DFT (r2SCAN) predicts that Hf4Ti2C3S3 (space group C2/c) has a resistivity–mean free path product along the worst axis of 63.2 ×10⁻¹⁶ Ω m².